We ran r2SCAN meta-GGA on ordered Sn0.5Ge0.5Pb3 (#156) and found that its lowest zone-centre optic mode frequency (negative when imaginary) is 11.46 cm^-1.

We ran r2SCAN+rVV10 on MoSe2 (P-6m2) and found that its ΔE_hull is 26 meV atom⁻¹, its cohesive energy is 4.53 eV per atom and its density ρ is 6.23 g/cc. As measured, MoSe2 (P63/mmc) has a cohesive energy of 4.55 eV per atom (heats of formation). As measured, MoSe2 (hexagonal, P63/mmc) has a density of 6.9 g/cm³ (298 K).

We ran r2SCAN+rVV10 with HSE06 band edges on a Tm_Cd center in cadmium telluromolybdate (#113) (under the most favorable growth conditions for the defect) (remark: further charges may be stable) and found that its energy of formation for net charge +1 with the electron chemical potential at the VBM is -2.57 eV.

We ran r2SCAN meta-GGA on Fe0.56Nb0.16Si0.16P0.12 glass (remark: a learned potential made the glass) and found that its constant-volume specific heat (harmonic approximation, 500 K) is 0.440 J/(g K) and its constant-volume specific heat (harmonic approximation, 600 K) is 0.445 J/(g K).

We ran r2SCAN meta-GGA on La2YMgFe (#123) and found that its main component Vzz of the EFG tensor at La is 23.5 ×10²¹ V/m², its asymmetry parameter η of the La EFG tensor is 0.51, its magnitude of the La quadrupole coupling constant is 117 MHz, its highest La NQR frequency is 24.4 MHz, its main component Vzz of the EFG tensor at Y is -10.2 ×10²¹ V/m² and its asymmetry parameter η of the Y EFG tensor is 0.00.

We ran r2SCAN+rVV10 on K4Dy3PuS8 (R-3m) and found that its formation energy per atom is -2.15 eV per atom.

When Ti4NbPd3 (#123) is calculated with r2SCAN meta-GGA, the electronic density of states at the Fermi level N(EF) is 0.79 per eV per atom.

We ran r2SCAN shifted to the HSE06 gap on NaYbSiO4 (#62) and found that its zero-frequency electronic refractive index is 1.61, its electronic dielectric constant is 2.59, its real refractive index (589 nm) is 1.62, its optical birefringence (λ → ∞) is 0.029, its 589 nm birefringence is 0.031 and its Abbe's number is 76.

We ran r2SCAN meta-GGA on the (07-72) surface of Ti7WRu6 (R-3) and found that its surface energy is 2.99 J/m².

When Ta2NiSi (#38) is calculated with r2SCAN meta-GGA, the CIELAB lightness is 75, the CIELAB a* (+ red, − green) is 1, the b* is 3 and the chroma in the CIE L*a*b* colour space is 3.

We ran r2SCAN meta-GGA on ScPt5Al2 (#139) and found that its density of states at the Fermi level with spin-orbit coupling is 0.18 per eV per atom and its cohesive energy including spin-orbit coupling is 5.72 eV per atom.

We ran HSE06 with spin–orbit coupling on CB electrons in cristobalite-like germanium(IV) selenide (#122) and found that its maximum S²σ/τ at 300 K is 6.7 ×10¹⁰ W/(m K² s), its maximum S²σ/τ at 600 K is 22 ×10¹⁰ W/(m K² s) and its maximum S²σ/τ at 900 K is 43 ×10¹⁰ W/(m K² s).

We ran r2SCAN meta-GGA on Mg2Pd2Ga (C2/c) and found that its bare conduction-electron plasma energy Ep is 4.76 eV, its lowest of the three principal unscreened plasma energies is 3.78 eV, its lowest bulk plasmon energy is 11.27 eV, its −ε1/ε2 at 633 nm is 0.60, its total solar absorptance of an opaque surface is 32 % and its visible light transmission (VLT) through a 10 nm film is 30 %.

When FeRh18Zn10B8 (#127) is calculated with r2SCAN meta-GGA, the compression modulus is 218 GPa.

We ran r2SCAN+U on bartelkeite (PbFeGe3O7(OH)2·H2O) (T = 300 K) and found that its phonon frequency below which 50% of the heat is carried is 47 cm^-1.

We ran HSE06 hybrid DFT on the As 3d5/2 core level of ordered AlSb0.5As0.5 (#115) and found that its core-electron binding energy (CEBE) measured from the VB top is 39.98 eV.

We ran PET-OMat-S (machine-learned potential) on Hf2ZnN (#63) and found that its lowest zone-centre optic mode frequency (negative when imaginary) is 85.74 cm^-1.

When SrPdS2O (#63) is calculated with HISS+SOC (remark: doubtful: it relaxed to a cell whose proportions differ from the given one's by over 8%), the calculated minimum vertical band gap is 1.061 eV.

When Ba2CuAu3As4 (#115) is calculated with r2SCAN meta-GGA, the Ba 5d partial density of states at the Fermi level per eV per Ba atom is 0.21, the Cu 3d partial density of states at the Fermi level per eV per Cu atom is 0.20, the Au 5d partial density of states at the Fermi level per eV per Au atom is 0.21, the As 4s partial density of states at the Fermi level per eV per As atom is 0.028 and the As 4p partial density of states at the Fermi level per eV per As atom is 0.61.

We ran r2SCAN+rVV10 on calcium hydride bromide (#129) and found that its shear modulus is 21.4 GPa, its Young's modulus of elasticity is 51.8 GPa, its Poisson ratio is 0.21, its density ρ is 3.47 g/cc, its bulk modulus B is 22.8 GPa and its universal anisotropy index (5G_V/GR + KV/KR − 6) is 2.7. Experiment gives it a density of 3.41 g/cm³ (PbFCl type).

When Nb8Rh (#139) is calculated with MACE-MPA-0 (machine-learned potential) (remark: without LO-TO splitting), the highest phonon wavenumber at q = 0 (without LO–TO splitting) is 221 cm^-1.

When C4H8Cl4O2Te (#63) is calculated with r2SCAN+rVV10, the calculated minimum direct band gap with spin-orbit coupling is 2.77 eV.

When CdSbS2Br (#12) is calculated with r2SCAN shifted to the HSE06 gap, the zero-frequency electronic refractive index is 2.72, the electronic dielectric constant is 7.39, the real refractive index (589 nm) is 3.00, the optical birefringence (λ → ∞) is 0.376, the 589 nm birefringence is 0.541 and the direct absorption onset at α = 1 μm⁻¹ is 2.72 eV.

When Sr2MgSb2 (#36) is calculated with HSE06 with spin–orbit coupling, the thermoelectric power of the undoped crystal parallel to the a axis at 600 K is -680 uV/K, the thermoelectric power of the undoped crystal parallel to the a axis at 900 K is -482 uV/K, the Seebeck coefficient Sc of the undoped material at 600 K is 136 uV/K and the Seebeck coefficient Sc of the undoped material at 900 K is 81 uV/K.